crystal; symmetry; system; method; remark; result
PtAgBi2 (10-10) surface; P-3m1, trigonal; slab thickness = 11.5 Å; mBEEF; -; work function 4.3 eV
PdSeO3; C2/m; at 300 K; r2SCAN+rVV10; -; "lattice contribution to the thermal conductivity 4.3 W m⁻¹ K⁻¹; κL (isotopically pure) 4.4 W m⁻¹ K⁻¹; κ_lat (grain size 100 nm) 3.3 W m⁻¹ K⁻¹; lattice component of thermal diffusivity 2.0 mm²/s; CV 2.16 MJ/(m³ K); mode-heat-capacity-weighted average anharmonic linewidth as a percentage of frequency 2.0"
Li2ReCl6; P-31m, trigonal; -; r2SCAN+rVV10; "not the ground state; doubtful"; hole conductivity effective mass (directional harmonic mean) 3.270 m_e
Ba2Rh3IrGe4 (100) surface; P-4m2, tetragonal; top layer BaRhIrGe2, then BaRh2Ge2; DFT (r2SCAN); -; work function 3.8 eV
PdCuAu4; C2/m, monoclinic; -; DFT (r2SCAN); -; "absorptive part of the interband relative permittivity at 3 eV 8.3; absorptive part of the interband relative permittivity at 5 eV 5.0"
ordered SnCd2Se1.5Te1.5; Cm, monoclinic; -; hybrid DFT (HSE06); -; formation energy from the elements -0.4 eV atom⁻¹
In24.7Ga13Zn2.8O59.4 glass; -; -; r2SCAN+rVV10; a learned potential made the glass; mass density ρm 6.31 g cm⁻³
Pt2AuGe4; C2/m, monoclinic; -; DFT (r2SCAN); -; ρ × λ (worst axis) 29.4 ×10⁻¹⁶ Ω m²
Li6PuO6; R-3m, rhombohedral; -; r2SCAN+U; -; "mean net atomic charge of Li from Bader analysis 0.89 e; mean net atomic charge of Pu from Bader analysis 2.65 e; mean net atomic charge of O from Bader analysis -1.33 e"
ScBr2Cl; C2/m, monoclinic; -; rVV10; -; V/N 29 Å³/atom
ZrOHI; R-3m, rhombohedral; -; DFT (LDA); without LO-TO splitting; maximum zone-center phonon frequency (no LO-TO splitting) 1297 cm^-1
CuTe7Se8O32; P1, triclinic; -; DFT (r2SCAN); the magnetic order is undecided; net magnetic moment μ 0.0 μB per atom
CaVMnP2; I-4m2, tetragonal; -; DFT (r2SCAN); -; "400–700 nm absorption cross section per volume of a sphere in water in the small-particle limit 15 μm²/μm³; 700–1350 nm absorption cross section per volume of a sphere in water in the small-particle limit 6.0 μm²/μm³"
YFeAl11; C2/m, monoclinic; -; DFT (r2SCAN); -; elastic stiffness constant C46 -8.4 GPa
Lu4Rh7Ge6; Im-3m, cubic; -; DFT (r2SCAN); -; "number of electrons in occupied 4s states per Ge atom 1.3; germanium 4s band centre (filled states only, Fermi level at zero) -9.21 eV; number of electrons in occupied 4p states per Ge atom 2.8; germanium 4p band centre (filled states only, Fermi level at zero) -3.39 eV"
PbInSe2; Cm, monoclinic; -; r2SCAN+rVV10; -; formation energy from the elements -0.6 eV atom⁻¹